Simulation summary

C14H8N2O6U (space group P-1, No. 2), (0 1 -2) surface, O-terminated, with H beneath / r2SCAN+rVV10 / cleavage energy E_cl 15.5 meV/Å^2 / mean in-plane tensile surface stress -0.1 N/m